When Rb2KYF6 (R-3, #148) is calculated with r2SCAN, the magnetic moment is 0.00 μB per formula unit.

We ran r2SCAN on Zr2Ni3Al5 (R3m) and found that its net moment is 0.00 μB per formula unit.

We ran r2SCAN on SiPN3 (P2_1, #4) and found that its magnetic moment is 0.00 μB per formula unit.

When ZnNi(CN)4 (P4_2/mcm, #132) is calculated with r2SCAN, the net moment per formula unit is 0.00 μB.

When CoCu4Ag4 (I4/mmm) is calculated with SOGGA11 (remark: not the ground state), the net moment per formula unit is 1.46 μB.

We ran PBE+U on Bi2RuFeO6 (R3, #146) (remark: another spin order may be lower) and found that its net magnetic moment is 5.81 μB/formula unit.

When Fe3F8 (Amm2, #38) is calculated with r2SCAN+U, the net moment is 0.00 μB per formula unit.

When Ag5AsO4 (I-4, #82) is calculated with r2SCAN, the net magnetic moment is 0.00 μB per formula unit.